Calculated properties

Task: estimate the r2SCAN result for Al5 Mn2 Sc1 in I4/mmm.
Answer: conventional cell volume 247.2 Å³ and number of formula units Z 2

Task: estimate the r2SCAN result for B2 Co13 Y3 in P6/mmm.
Answer: conventional cell volume (Z = 1) 230.2 Å³

Task: estimate the Stillinger-Weber (force field) result for zinc-blende ZnS in F-43m.
Answer: conventional cell volume 158.0 Å³ and number of formula units Z 4

Q: What does MACE-MPA-0 (machine-learned potential) give for Ca1 Pt3 Sc2 in P4/mmm?
A: The conventional cell volume (6 atoms) is 114.9 Å³ and the volume per atom is 19.14 Å³.

Task: estimate the rigid-ion Morse (force field) result for GeSiO4 in P21/c.
Answer: conventional cell volume 106.5 Å³, number of formula units Z 2 and volume per atom 8.876 Å³

Task: estimate the r2SCAN+rVV10 result for Li1 Sn3 Sr2 in Pmmn.
Answer: conventional cell volume 353.5 Å³ and number of formula units Z 2

Q: What does HSE06 give for Ni3Si in Fm-3m?
A: The conventional cell volume (16 atoms) is 167.4 Å³ and the volume per atom is 10.46 Å³.

Task: estimate the PET-OMat-S (machine-learned potential) result for Co5 Ni3 Pt2 in Amm2.
Answer: conventional cell volume (Z = 2) 239.1 Å³

Task: estimate the PBEsol result for Al1 Ba1 Hf1 in Pmmn.
Answer: conventional cell volume 2278 Å³, number of formula units Z 24 and volume per atom 31.64 Å³

Q: What does r2SCAN give for chalcopyrite cadmium germanium arsenide?
A: The conventional cell volume is 405.0 Å³ and the number of formula units Z is 4.

Task: estimate the r2SCAN+rVV10 result for Ga4 N1 P3 in P3m1.
Answer: conventional cell volume 142.5 Å³ and number of formula units Z 1

Q: What does PET-OMat-S (machine-learned potential) give for Ge2Si in P3m1?
A: The conventional cell volume (6 atoms) is 135.3 Å³.

Q: What does r2SCAN+rVV10 give for B1 Lu1 Mg2 O5 in Pbam?
A: The conventional cell volume (36 atoms) is 381.2 Å³ and the volume per atom is 10.59 Å³.

Q: What does r2SCAN give for V2Pd3 in I4/mmm?
A: The conventional cell volume (Z = 2) is 141.3 Å³.

Q: What does r2SCAN+SOC give for Cu4 Ge1 Mg2 Zr1 in P4/mmm?
A: The conventional cell volume (Z = 1) is 122.2 Å³.

Q: What does r2SCAN give for Cs1 O6 V1 W1 in Cc?
A: The conventional cell volume (36 atoms) is 527.8 Å³.

Task: estimate the MACE-MPA-0 (machine-learned potential) result for Cl5 Cu1 Na4 in R3m.
Answer: conventional cell volume (hexagonal axes) 848.8 Å³, number of atoms in the cell 30 and volume per atom 28.29 Å³

Task: estimate the r2SCAN result for La2NiN in Cmcm.
Answer: conventional cell volume (16 atoms) 327.4 Å³

Task: estimate the r2SCAN result for C1 In1 Y2 in P6_3/mmc.
Answer: conventional cell volume (Z = 2) 183.8 Å³ and volume per atom 22.97 Å³

Q: What does r2SCAN+rVV10 give for La4SiBiN in Cmcm?
A: The conventional cell volume is 809.2 Å³ and the number of formula units Z is 4.

Q: What does r2SCAN give for η-AuSn4 in Ccce?
A: The conventional cell volume (Z = 4) is 509.7 Å³.

Q: What does r2SCAN give for Ag2 Bi4 Mg2 Sr3 in P-3m1?
A: The conventional cell volume is 343.1 Å³ and the number of atoms in the cell is 11.

Q: What does r2SCAN give for In4 N1 P1 Sb2 in I-4?
A: The conventional cell volume is 425.9 Å³ and the number of atoms in the cell is 16.

Task: estimate the r2SCAN result for Sc4AlInN6 in C2.
Answer: conventional cell volume 266.5 Å³ and number of formula units Z 2

Q: What does BEEF-vdW give for VTe2 (vanadium ditelluride) in P-3m1?
A: The conventional cell volume is 82.14 Å³ and the number of formula units Z is 1.

Q: What does PET-MAD-S 1.6 (machine-learned potential) give for Li3PdGa2Al3 in P-62m?
A: The conventional cell volume (Z = 1) is 139.1 Å³.

Q: What does PBEsol give for Cu1 Mg1 O2 in P-6m2?
A: The conventional cell volume (4 atoms) is 43.24 Å³ and the volume per atom is 10.81 Å³.

Q: What does SCAN give for YAG (YAG) in Ia-3d?
A: The conventional cell volume is 1723 Å³, the number of formula units Z is 8 and the volume per atom is 10.77 Å³.

Task: estimate the PET-OMat-S (machine-learned potential) result for Co1 Hf1 Si2 W1 in I-4m2.
Answer: conventional cell volume (Z = 2) 151.1 Å³

Task: estimate the PBE result for Ni3 Pt1 in C2/c.
Answer: conventional cell volume 195.7 Å³ and number of atoms in the cell 16

Q: What does optB88-vdW give for C2 Hf1 Ta1 in R-3m?
A: The conventional cell volume (hexagonal axes) is 142.0 Å³ and the number of atoms in the cell is 12.

Task: estimate the r2SCAN result for Ga2 N5 Sc3 in R3m.
Answer: conventional cell volume (hexagonal axes) 396.8 Å³, number of formula units Z 3 and volume per atom 13.23 Å³